compound	space group	theory	result
Mg4In3Ga	No. 123	PBEsol+D3(BJ)	volume of the unit cell 162.8 Å³; number of formula units Z 1; volume per atom 20.35 Å³
KEuSiS4	No. 4	DFT-HSE06	conventional cell volume 362.9 Å³; number of formula units Z 2
In4AsN3	No. 215	PET-MAD-S 1.6 (machine-learned potential)	volume of the unit cell (8 atoms) 146.6 Å³
RuAl2Sn4	P4/mmm	DFT-r2SCAN	unit cell volume 154.7 Å³; number of atoms in the cell 7; volume per atom 22.10 Å³
Hf6O9N2	No. 1	DFT-PBE	conventional cell volume 212.8 Å³; number of atoms in the cell 17; volume per atom 12.52 Å³
LuRuB	No. 189	PET-OMAD-S (machine-learned potential)	volume of the unit cell (9 atoms) 122.9 Å³; volume per atom 13.66 Å³
Fr2LiTlBr6	No. 225	r2SCAN+rVV10	cell volume V (40 atoms) 1324 Å³; volume per atom 33.10 Å³
BaIrAlO6	No. 163	GAM	unit-cell volume (18 atoms) 264.1 Å³
Ce2CuO4	No. 139	MACE-MPA-0 (machine-learned potential)	cell volume V 188.0 Å³; number of atoms in the cell 14; volume per atom 13.43 Å³
Na5LiSb2	No. 115	DFT-r2SCAN	cell volume V 196.5 Å³; number of formula units Z 1
BaCu4As2	Cmmm	r2SCAN+rVV10	volume of the unit cell (14 atoms) 254.1 Å³
TiTa2C2	Immm	HSE12s	volume of the unit cell (10 atoms) 125.5 Å³
K2PtAg3	No. 194	r2SCAN+rVV10	unit cell volume 264.2 Å³; number of formula units Z 2
ScGe2SbSe5	No. 156	rev-vdW-DF2	unit cell volume (9 atoms) 217.1 Å³; volume per atom 24.12 Å³
pyrite-type palladium diarsenide	-	DFT-PBE	unit-cell volume (Z = 4) 224.4 Å³; volume per atom 18.70 Å³
Co4Ti3Al	No. 229	DFT-PBEsol	volume of the unit cell (Z = 2) 198.0 Å³